PBEsol+DMFT gives HfMnSb [P4/nmm] (on the lattice of TiMnSb) an electronic heat capacity coefficient γ of 5.721 mJ/(mol K²).
DFT (r2SCAN) predicts that CaLaAuCu [F-43m] has a lowest optical phonon at the zone centre (negative if imaginary) of 47.87 cm⁻¹, a mean linear thermal expansion coefficient at 300 K of 15.26 10⁻⁶/K, a mean Grüneisen parameter at 300 K of 1.599, a heat capacity at constant pressure at 300 K of 101.72 J/(mol K) and an entropy at 298.15 K of 193.24 J/(mol K).
DFT (r2SCAN) predicts that TaFeCoGa [F-43m] has an energy above hull of 30 meV/atom, a cohesive energy of 5.31 eV/atom, a states at Fermi level of 0.28 per eV per atom, an unenhanced Sommerfeld coefficient of 2.64 mJ/(mol K²), a density of 11.65 g/cm³ and a formation energy with spin-orbit coupling of -0.261 eV/atom.
DFT (r2SCAN) predicts that BaCaPt [P4/nmm] has an energy above hull of 51 meV/atom, a cohesive energy of 3.99 eV/atom, a states at Fermi level of 0.41 per eV per atom, an unenhanced Sommerfeld coefficient of 2.91 mJ/(mol K²), a density of 6.58 g/cm³ and a formation energy with spin-orbit coupling of -0.686 eV/atom.
DFT (r2SCAN) gives La6CoIn2N [P-1] an energy above hull of 108 meV/atom, a cohesive energy of 4.37 eV/atom, a states at Fermi level of 0.53 per eV per atom, an unenhanced Sommerfeld coefficient of 12.6 mJ/(mol K²) and a density of 6.44 g/cm³.
PBEsol+DMFT predicts that a (0001) thin film of Sc2Ni6Si (about 11 Å thick (on the ordered crystal's own axes)) has an electronic heat capacity coefficient γ of 7.974 mJ/(mol K²).
DFT (r2SCAN) predicts that Hf3CuAl3Ge2 [P-62m] has an energy above hull of 28 meV/atom, a cohesive energy of 5.13 eV/atom, a states at Fermi level of 0.14 per eV per atom, an unenhanced Sommerfeld coefficient of 2.88 mJ/(mol K²), a density of 9.18 g/cm³ and a formation energy with spin-orbit coupling of -0.520 eV/atom.
DFT (r2SCAN) predicts that Cr3Ir [Pm-3n] has a vibrational entropy (50 K) of 7.2 J/(mol K), a vibrational entropy (100 K) of 31.6 J/(mol K), a vibrational entropy (200 K) of 80.8 J/(mol K), a vibrational entropy (298 K) of 116.0 J/(mol K), a vibrational entropy (600 K) of 183.2 J/(mol K) and a vibrational entropy (1000 K) of 233.2 J/(mol K).
DFT (r2SCAN) predicts that La2Ni2GeAs [P-6m2] has an energy above hull of 41 meV/atom, a cohesive energy of 4.95 eV/atom, a states at Fermi level of 0.50 per eV per atom, an unenhanced Sommerfeld coefficient of 7.08 mJ/(mol K²) and a density of 7.18 g/cm³.
DFT (r2SCAN) gives VRuRhPt [Pmmm] an energy above hull of 4 meV/atom, a cohesive energy of 5.93 eV/atom, a states at Fermi level of 0.48 per eV per atom, an unenhanced Sommerfeld coefficient of 4.52 mJ/(mol K²), a density of 13.58 g/cm³ and a formation energy with spin-orbit coupling of -0.406 eV/atom.
PBEsol, quasi-harmonic to first order, at constant pressure, with the electrons' part, if any predicts that epsilon-iron monosilicide (FeSi) has a heat capacity at constant pressure at 300 K by PBEsol of 43.0 J/(mol K). Experiment gives it a heat capacity of 11.4 cal/(mol K) (298 K).
DFT (r2SCAN) gives Ni5Zn2Si [I4/mmm] an energy above hull of 39 meV/atom, a cohesive energy of 4.17 eV/atom, a states at Fermi level of 0.51 per eV per atom, an unenhanced Sommerfeld coefficient of 9.60 mJ/(mol K²) and a density of 8.52 g/cm³.
DFT (PBEsol) gives TiAgAl2 [P-6m2] a lowest optical phonon at the zone centre (negative if imaginary) of 93.05 cm⁻¹, a mean linear thermal expansion coefficient at 300 K of 12.60 10⁻⁶/K, a thermal expansion coefficient across the c axis at 300 K of 14.25 10⁻⁶/K, a thermal expansion coefficient along the c axis at 300 K of 9.295 10⁻⁶/K, a mean Grüneisen parameter at 300 K of 1.796 and a heat capacity at constant pressure at 300 K of 95.00 J/(mol K).
DFT (r2SCAN) predicts that Y2Pd6B [Fm-3m] has an energy above hull of 5 meV/atom, a cohesive energy of 5.18 eV/atom, a states at Fermi level of 1.07 per eV per atom, an unenhanced Sommerfeld coefficient of 22.68 mJ/(mol K²) and a density of 9.43 g/cm³.
r2SCAN+rVV10 gives Rb4Ce3InSe8 [R-3m] an energy above hull of 51 meV/atom, a cohesive energy of 4.28 eV/atom, a states at Fermi level of 0.36 per eV per atom, an unenhanced Sommerfeld coefficient of 13.8 mJ/(mol K²) and a density of 4.91 g/cm³.
DFT (r2SCAN) predicts that MgZrPt [Pnma] has an energy above hull of 36 meV/atom, a cohesive energy of 5.19 eV/atom, a states at Fermi level of 0.64 per eV per atom, an unenhanced Sommerfeld coefficient of 4.53 mJ/(mol K²), a density of 8.99 g/cm³ and a formation energy with spin-orbit coupling of -0.824 eV/atom.
DFT (r2SCAN) predicts that Sc4CuAg3 [P4/mmm] has an energy above hull of 4 meV/atom, a cohesive energy of 3.84 eV/atom, a states at Fermi level of 0.67 per eV per atom, an unenhanced Sommerfeld coefficient of 12.72 mJ/(mol K²) and a density of 6.14 g/cm³.
r2SCAN+rVV10 predicts that AgAu2Te4 [I4_1/a] has an energy above hull of 61 meV/atom, a cohesive energy of 2.99 eV/atom, a states at Fermi level of 0.41 per eV per atom, an unenhanced Sommerfeld coefficient of 6.72 mJ/(mol K²), a density of 8.94 g/cm³ and a formation energy with spin-orbit coupling of -0.019 eV/atom.
PBEsol+DMFT gives TaNiB4 [Cmmm] an electronic heat capacity coefficient γ of 5.772 mJ/(mol K²).
r2SCAN+rVV10 predicts that Ba3Nb2O7 [Cmmm] has an energy above hull of 80 meV/atom, a cohesive energy of 6.41 eV/atom, a states at Fermi level of 0.24 per eV per atom, an unenhanced Sommerfeld coefficient of 6.7 mJ/(mol K²) and a density of 6.52 g/cm³.
PBEsol+DMFT predicts that the (001) surface of NiHfAs2 [Pnma] (13.0 Å film) has an electronic heat capacity coefficient γ of 8.428 mJ/(mol K²).
r2SCAN+rVV10 gives Bi3SeS3 [P2_1/m] an energy above hull of 123 meV/atom, a cohesive energy of 3.10 eV/atom, a states at Fermi level of 0.27 per eV per atom, an unenhanced Sommerfeld coefficient of 4.41 mJ/(mol K²), a density of 6.76 g/cm³ and a formation energy with spin-orbit coupling of -0.228 eV/atom.
DFT (r2SCAN) predicts that olivine-type lithium lutetium silicate (LiLuSiO4) has a vibrational entropy (50 K) of 8.4 J/(mol K), a vibrational entropy (100 K) of 31.5 J/(mol K), a vibrational entropy (200 K) of 82.6 J/(mol K), a vibrational entropy (298 K) of 126.7 J/(mol K), a vibrational entropy (600 K) of 226.1 J/(mol K) and a vibrational entropy (1000 K) of 309.4 J/(mol K).
PBEsol+DMFT predicts that Co7Ni2Cu [P3m1] has an electronic heat capacity coefficient γ of 131.2 mJ/(mol K²).